compound, space group, theory, remark, net magnetic moment [μB/formula unit]
Co-Ni-Sn compound Co₈Ni₂₃Sn, "P4/mmm, #123", r2SCAN meta-GGA, the magnetic order is undecided, 31.28